Calculated properties

* monoclinic Ca2FeTa2O8 (C2/c): r²SCAN+U mean Bader basin volume (Ca) 11.5 Å³, mean Bader basin volume (Fe) 10.6 Å³, mean Bader basin volume (Ta) 9.5 Å³, mean Bader basin volume (O) 13.7 Å³
* triclinic C32H16CuF12N8Sb2 (P-1): r²SCAN+rVV10 mean Bader basin volume (Cu) 10.0 Å³, mean Bader basin volume (Sb) 8.2 Å³, mean Bader basin volume (C) 9.6 Å³, mean Bader basin volume (N) 15.0 Å³, mean Bader basin volume (H) 6.2 Å³, mean Bader basin volume (F) 16.9 Å³
* manganostibite (Mn7SbO8(AsO4)): r²SCAN+U mean Bader basin volume (Mn) 10.7 Å³, mean Bader basin volume (Sb) 8.9 Å³, mean Bader basin volume (As) 7.9 Å³, mean Bader basin volume (O) 13.7 Å³
* monoclinic Ca3PdGa3 (C2/m): r2SCAN mean Bader basin volume (Ca) 15.6 Å³, mean Bader basin volume (Pd) 26.9 Å³, mean Bader basin volume (Ga) 30.8 Å³